At the DFT-r2SCAN level, Re3Ta4Si in No. 140 shows a density of 16.88 g/cm^3, an energy relative to competing phases of 256 meV per atom, an E_coh of 7.68 eV/atom and an electronic DOS g(EF) of 0.58 per eV per atom. According to DFT-PBE, Tl2WO4 (thallous tungstate) in No. 12 has a density of 7.15 g/cm^3, an energy relative to competing phases of 5 meV per atom and an E_coh of 5.21 eV/atom. Experimentally, Tl2WO4 (hexagonal) has a density of 7.854 g/cm³.